Computed values

When C$_{17}$H$_{13}$ClCuN$_{2}$O$_{6}$ (P-1, triclinic) is calculated with r2SCAN+rVV10, the m(Cu) is 0.65 μB.
When Sr$_{2}$MnPt$_{3}$Si$_{4}$ (P-4m2, tetragonal) is calculated with r²SCAN, the density of electronic states at ε$_{F}$ is 0.39 per eV per atom.
When Al$_{4}$NP$_{3}$ (Cm, monoclinic) is calculated with WC, the computed band gap is 0.52 eV.
We ran r2SCAN+rVV10 on Rb$_{3}$La$_{2}$PuS$_{6}$ (C2/m, monoclinic) and found that its shortest Pu–S bond length is 2.83 Å, its shortest La–S bond length is 2.90 Å and its shortest Rb–S bond length is 3.33 Å.